Simulation summary

In the lab, Mg0.5Zn0.5O (alloy) shows a band gap of 4.5 eV (film, metastable solid solution). Within r2SCANh, ordered Mg₀.₅Zn₀.₅O (R3̄m, #166) is found to have a calculated band gap Eg of 4.3 eV.